Lu2O2Se (lutetium oxyselenide) (P-3m1), nitrogen dopant on an oxygen site (NO) by the study of a defect in DD-RSH-CAM (with r2SCAN+rVV10's lattice and size correction) -> defect acceptor level above the VBM (DD-RSH-CAM) 0.55 eV, min(ET − EV, EC − ET) for the deepest defect level in DD-RSH-CAM 0.55 eV